DFT results

| Formula | Symmetry | System | Method | Result |
|---|---|---|---|---|
| tetragonal Zr₄RhCu | P4/nbm | - | PBEsol | intrinsic coherence length ξ0 155 nm; λ⟨ω²⟩ 132 meV²; relative spread of the superconducting gap Δk across the Fermi surface 44 %; intrinsic London penetration depth 86 nm; electron-phonon-coupling-weighted log-average phonon energy 13.7 meV |
| monoclinic KMn₂Cr₂O₈ | Cm | - | r2SCAN | average volume per atom 10.6 Å^3/atom |
| Ga-doped Ge (10^16.7 cm⁻³) grown at 900 °C | - | - | VASP (PBEsol with hybrid band edges) | log10 of the hole concentration in cm⁻³ 16.69 |
| rhombohedral RuNiGe₄ | R3̄m | ε_biax = +3% in the (112̄0) plane | PBE | theoretical band gap 0.00 eV |